DFT results

Q: What does r²SCAN give for the (10-10) surface of YbCdSn in P-62m (6.5 Å film)?
A: The average distance from each atom to its closest neighbor is 3.002 Å, the vertical distance between the film's topmost and bottommost nuclei is 5.296 Å and the minimum interatomic distance is 2.888 Å.

Task: estimate the r²SCAN result for the (100) face of NiNbSi in Pnma (9.3 Å film).
Answer: average distance from each atom to its closest neighbor 2.376 Å, vertical distance between the film's topmost and bottommost nuclei 8.529 Å and minimum interatomic distance 2.254 Å

Task: estimate the GGA-PBEsol result for a (110) film of PdSn (about 10 Å thick, with Ge for the outermost Sn).
Answer: average distance from each atom to its closest neighbor 2.573 Å, geometric thickness (center to center of the outermost atoms) 8.475 Å and first-neighbor distance from a substitutional site to the film's host atoms 2.415 Å

Task: estimate the r²SCAN result for the (110) surface of TaCu2Al in P4/mmm (4.0 Å film).
Answer: average distance from each atom to its closest neighbor 2.528 Å, vertical distance between the film's topmost and bottommost nuclei 2.620 Å and minimum interatomic distance 2.495 Å

Q: What does r²SCAN give for CdMgGe in F-43m (+2.25% uniaxial strain along [111], other dimensions held)?
A: The average distance from each atom to its closest neighbor is 2.787 Å, the shortest Cd nearest-neighbour distance is 2.788 Å and the maximum distance from Cd to its first-shell neighbors is 2.829 Å.

Task: estimate the r²SCAN+D3(BJ) result for BeCl<sub>2</sub> in Ibam (on the lattice of BeBr2).
Answer: average distance from each atom to its closest neighbor 2.056 Å and average of the 2 shortest interatomic distances from the Cl site 2.056 Å

Q: What does GGA-PBEsol give for double perovskite MgBa<sub>2</sub>TeO<sub>6</sub> (remark: doubtful)?
A: The average distance from each atom to its closest neighbor is 2.145 Å and the average of the 6 shortest interatomic distances from the Te site is 1.945 Å.

Q: What does r²SCAN give for Al<sub>4</sub>PtRu<sub>3</sub> in R-3m (+1.5% biaxial strain in the (0001) plane, other dimensions held)?
A: The average distance from each atom to its closest neighbor is 2.571 Å, the shortest Ru nearest-neighbour distance is 2.529 Å and the maximum distance from Ru to its first-shell neighbors is 3.053 Å.